DFT results

Task: estimate the HSE06 with spin–orbit coupling result for electrons in the conduction band of Ca₂BN₂Cl (space group Pnma).
Answer: maximum power factor divided by relaxation time at 300 K 2.7 ×10¹⁰ W/(m K² s) and maximum power factor divided by relaxation time at 600 K 7.7 ×10¹⁰ W/(m K² s)

Task: estimate the r2SCAN result for Ra2H3Cl (space group P-3m1).
Answer: calculated Eg 2.9 eV

Task: estimate the r2SCAN result for BaPd2SnS4 (space group I-42m).
Answer: R(450 nm) 22 %, R(550 nm) 25 %, R(633 nm) 30 % and R(650 nm) 30 %

Q: What does r2SCAN+U+rVV10 give for Fe₃S₂I₅ (space group I4̄)?
A: The energy gain of the lowest magnetic state found (collinear or noncollinear) over the trial's own order is 0.0 meV per magnetic atom, the energy gain of noncollinear order at fixed geometry is 0.0 meV per magnetic atom, the energy gain of noncollinear order over the lowest collinear state is 0.0 meV per magnetic atom, the energy gain of noncoplanar order over the lowest coplanar or collinear state is 0.0 meV per magnetic atom, the ΔE = E(FM) − E(lowest order, noncollinear included) is 181 meV per magnetic atom and the magnetization allowing for noncollinear spins is 0.00 T.

Task: estimate the r2SCAN result for RuRe₃ (space group Imm2) (under uniaxial strain of -1.2% in the [001] direction).
Answer: length of lattice vector a 2.751 Å, unit-cell parameter b 8.816 Å, lattice constant c 4.724 Å, mass density 19.12 g cm⁻³, nearest-neighbor distance averaged over all atoms 2.691 Å and distance from rhenium to the closest atom in its first coordination shell 2.688 Å

Q: What does r2SCANh give for W₂Pb₃O₉ (space group C2)?
A: The calculated Eg is 4.0 eV.

Task: estimate the r2SCAN result for Mg₇Si₈O₂₄ (space group C2/m) (temperature: 600 K).
Answer: phonon frequency below which 50% of the heat is carried for a grain size of 100 nm 125 cm^-1 and phonon frequency below which 90% of the heat is carried for a grain size of 100 nm 447 cm^-1

Q: What does r2SCAN give for SnAu₁₁La (space group C2/m)?
A: The nearest-neighbour spacing d(Au–Au) is 2.74 Å, the Au–Sn nearest-neighbor distance is 2.78 Å and the La–Au nearest-neighbor distance is 3.34 Å.

Q: What does r2SCAN+rVV10 give for GaKCs₂F₆ (space group R3̄m)?
A: The formation energy from the elements is -3.1 eV/atom.

Task: estimate the r2SCAN result for PdNiHf (space group Amm2).
Answer: Fermi-level DOS including spin-orbit effects 0.35 per eV per atom

Task: estimate the r2SCAN with spin–orbit coupling result for Cr₅InSe₈ (space group C2/m).
Answer: MAE per unit volume 0.055 MJ/m³, magnetic anisotropy ΔE 0.021 meV per magnetic atom and net spin magnetization 0.58 T

Task: estimate the r2SCAN+rVV10 result for trirutile MgTa₂O₆(101) covered by cubic LaPb₃(100) (remark: this method failed a lab check: work of separation).
Answer: work per unit area to separate the interface into two free surfaces 1.09 J/m2

Q: What does r2SCAN give for Ni₂SrGeP (space group I4mm)?
A: The EFG tensor eigenvalue Vzz for Sr is -1.64 ×10²¹ V/m², the EFG asymmetry parameter η at the Sr site is 0.00, the Sr NQCC (absolute value) is 12.1 MHz, the highest ν_NQR(Sr) is 2.02 MHz, the EFG tensor eigenvalue Vzz for Ni is -1.52 ×10²¹ V/m² and the EFG asymmetry parameter η at the Ni site is 0.69.

Task: estimate the PBEsol+SOC result for the (100) IrFe₃ surface (space group Pmmn) (4.0 Å slab).
Answer: specific surface energy 2.8 J/m2

Task: estimate the r2SCAN+U result for Mg2Fe7O12 (space group C2/c).
Answer: hole mass mh at 9 degrees from [101] 2.3 m_e and hole mass mh at 18 degrees from [101̄] 5.8 m_e

Q: What does r2SCAN give for HfScCS (space group P3̄m1)?
A: The mean imaginary dielectric constant ε₂ due to interband transitions at wavelengths of 800 to 2500 nm is 15.

Task: estimate the PBEsol result for LaCaNaCl₆ (space group P3).
Answer: elastic stiffness constant C33 61.31 GPa, elastic stiffness constant C44 24.55 GPa, Voigt-Reuss-Hill Poisson ratio ν_VRH 0.303, polycrystalline longitudinal elastic wave velocity vl 4.500 km/s, isotropic aggregate VS 2.390 km/s and Debye temperature derived from elastic moduli 280.0 K

Q: What does r2SCAN give for the (100) δ-SrSiO₃ surface (O-terminated, with O and Sr beneath, from the bulk band edges)?
A: The surface ionization energy is 7.1 eV.

Q: What does r2SCAN give for Ga₃RuSc (space group Pm3̄m)?
A: The Sc 3d contribution to N(EF) in states per eV per Sc atom is 0.29, the Ru 4d contribution to N(EF) in states per eV per Ru atom is 0.44, the Ga 4s contribution to N(EF) in states per eV per Ga atom is 0.026 and the Ga 4p contribution to N(EF) in states per eV per Ga atom is 0.15.

When Ta (Im-3m) is measured, the plasma energy is 6.2 eV.
Task: estimate the WC result for Ta (space group Im-3m).
Answer: DOS near EF (about ±0.4 eV) 1.359 states/eV per atom, unscreened plasma energy averaged over polarisation directions 8.912 eV and direction-averaged ρλ 4.190 10⁻¹⁶ Ω m²

Q: What does r2SCAN give for Zr₂Se (space group P6₃/mmc)?
A: The lowest q = 0 optical phonon frequency ν_opt (minus sign if imaginary) is 82.04 cm^-1.

Q: What does HSE06 give for a substitutional Nb impurity at the Zr site in Zr₃Sr₂O₈ (space group C2/m) (4h site at (0, 0.26, 0.5)) (remark: further charges may be stable)?
A: The (+/0) charge transition level above the VBM is 4.06 eV, the (+/0) charge transition level below the CBM is 1.44 eV, the (0/-) charge transition level above the VBM is 4.79 eV and the (0/-) charge transition level below the CBM is 0.72 eV.

When TiCdO3 (R-3) is measured, the formation enthalpy is -1186.6 kJ/mol (hexagonal, 298 K).
Q: What does r2SCAN give for rhombohedral TiCdO₃?
A: The formation energy from the elements is -2.5 eV/atom.

Q: What does r2SCAN+rVV10 give for Hg₂AgBSe₄ (space group I4̄)?
A: The pressure dependence ∂νi/∂P of the highest-frequency vibration is 11.1 cm-1/GPa, the Grüneisen parameter of the highest-frequency mode is 1.32, the lowest Grüneisen parameter among modes from 50 cm-1 upward is 1.0 and the bulk modulus is 64 GPa.